When Sc2AsS (space group R-3m) is calculated with DFT-LDA, the incompressibility is 107 GPa.
When NdAg₂Ge₂(001) (space group No. 139) (terminated by half a layer of Ag over Ge) is calculated with r²SCAN, the electron work function is 3.82 eV.
We ran HSE06+D3(BJ) on PtTiNb₂S₈ (space group No. 156) (at 4.5 GPa) and found that its theoretical band gap E_g is 0.00 eV.
We ran r²SCAN on Mo₈P₅ (space group No. 6) and found that its unscreened plasma energy ħω_pl is 2.9 eV, its root mean square electron velocity on the Fermi surface is 0.29 ×10⁶ m/s, its electron–phonon coupling-weighted log-average phonon energy ħω_log is 18 meV, its Allen–Dynes root-mean-square phonon frequency ω_2 is 24 meV, its EPC constant λ × second moment of the phonon energy ⟨ω²⟩ is 350 meV² and its energy below which phonons contribute 50% of the EPC constant λ is 18 meV.
We ran GGA-PBEsol on AlCo3Pt2 (space group P2/m) and found that its mean Al-site bond distance (CN = 12) is 2.585 Å.
We ran r²SCAN on Ta₅CuAl₄ (space group No. 123) and found that its crystal density is 11.02 g cm⁻³, its average nearest-neighbor distance is 2.793 Å, its unit-cell edge length a is 2.810 Å, its lattice constant c is 20.54 Å and its mean Ta-site bond distance (CN = 12) is 2.842 Å.
When Se substituting for S (Se_S) (site 3 of 4) in TaNb₂WS₈ (space group No. 187) (1 out of 32) is calculated with HSE06+D3(BJ) (remark: doubtful: the cell isn't fully relaxed), the substitution energy E_sub is 0.30 eV.
We ran r²SCAN on a self-localized electron in SrCu₂O₄ (space group No. 88) (remark: no self-trapped carrier was found) and found that its E_ST is 0.00 eV.
When Hf₂BBi (space group No. 194) is calculated with r²SCAN, the absorptive part of the interband relative permittivity at 3 eV is 11 and the absorptive part of the interband relative permittivity at 5 eV is 9.8.
We ran r²SCAN on ZrNb2Ga4 (space group I4/mmm) and found that its n(Ga 4p) per atom summed over filled states is 2.2 and its occupied Ga 4p band center relative to the Fermi level is -3.42 eV.
When Li₂VF₄ (space group No. 74) is calculated with r²SCAN+U, the formation energy relative to the convex hull is 28 meV per atom and the crystal density is 3.16 g cm⁻³.
When the H interstitial (Hᵢ) in AgZnGaS₃ (space group No. 8) is calculated with r²SCAN with HSE06 band edges, the (+1/-1) defect level above the top of the valence band is 1.57 eV and the (+1/-1) defect level below the bottom of the conduction band is 0.36 eV.
When Hf₂N (space group No. 164) is calculated with SevenNet-0 (machine-learned potential), the formation energy from the elements is -1.36 eV/atom.
When Si₄CGe₃ (space group No. 38) is calculated with GFN1-xTB (tight binding), the average volume per atom is 20.2 Å3/atom.
When Ba₃Al₆Si₂O₁₆(111̄) (space group No. 5) is calculated with r²SCAN, the surface energy σ is 1.27 J m-2.
We ran HSEsol on MgIr₂Al₃ (space group No. 123) and found that its DOS within ~0.2 eV of E_F is 0.238 states/eV per atom.
We ran r²SCAN+U on ZnFeSi₂O₆ (space group No. 15) (T/K = 600) and found that its lattice heat conductivity is 3.1 W m⁻¹ K⁻¹, its phonon thermal conductivity of the isotopically pure crystal is 3.1 W m⁻¹ K⁻¹, its lattice thermal conductivity κ_L for 100 nm grains is 2.7 W m⁻¹ K⁻¹, its lattice contribution to the thermal diffusivity is 0.95 mm²/s, its isochoric heat capacity per unit volume is 3.21 MJ/(m³ K) and its heat-capacity-weighted anharmonic linewidth (% of frequency) is 4.5.
We ran HISS on AgGaS₂ (space group No. 166) (+0.75% [112̄0]/[11̄00] shear strain) (remark: doubtful) and found that its electron effective mass m* is 0.33 m₀.
When ZnFe₅O₈ (space group No. 216) is calculated with r²SCAN, the Zn local moment is 0.04 μ_B.
We ran r²SCAN with HSE06 band edges on Al on Ge's site in Sr7GeN6 (space group Pbcn) and found that its no. of unpaired e⁻ (charge +2) is 1, its no. of unpaired e⁻ (charge +1) is 0.00, its no. of unpaired e⁻ (charge 0) is 1 and its no. of unpaired e⁻ (charge -1) is 0.00.
When CaDy₂Ta₂WN₆ (space group No. 63) (temperature: 300, mass of: Ca, mass: 173.0) is calculated with Boltzmann equation in r²SCAN, with Ca's mass set to 173, the average lattice thermal conductivity at 300 K (BTE, r2SCAN) with the atomic mass of one element changed is 33.76 W m⁻¹ K⁻¹, the largest principal value of the r2SCAN BTE lattice thermal conductivity tensor at 300 K with the mass of one element artificially altered is 38.93 W m⁻¹ K⁻¹, the lowest directional κ_L at 300 K (r2SCAN, phonon BTE, mass of one element altered) is 25.34 W m⁻¹ K⁻¹, the κ_lat anisotropy ratio (max/min) at 300 K from the r2SCAN phonon BTE with mass substitution on a single element is 1.54, the κ_lat (avg., isotopically pure, 300 K, r2SCAN-BTE, mass of one element modified) is 38.47 W m⁻¹ K⁻¹ and the average phonon linewidth-to-frequency ratio at 300 K from the r2SCAN Boltzmann transport equation with the mass of one element modified is 0.43 %.
When Ca₂Ir₃Al₉(001) (space group No. 63) (terminated by Ca₂Al₃ over 2 Al and, on the other side, terminated by 2 Al over Al) is calculated with r²SCAN, the surface energy γ̄ (mean of top and bottom surfaces) is 1.45 J m-2 and the average tensile surface stress (τ_11 + τ_22)/2 is 0.3 N/m.
We ran r²SCAN on SrO₃ (space group No. 41) and found that its maximum acousto-optic figure of merit M_2 for longitudinal waves is 5.07 10⁻¹⁵ s³/kg, its maximum Brillouin figure of merit n⁷p²/(ρv) is 164.7 10⁻⁹ m² s/kg, its dn_avg/dP is 6.23 10⁻³ per GPa and its maximum stress-optic coefficient is 20.8 per TPa.
We ran r²SCAN+U+rVV10 on V₃BrCl₇ (space group No. 8) and found that its effective electron mass in the b direction is 3.8 m₀ and its effective mass of electrons along the crystallographic a axis is 5.6 m₀.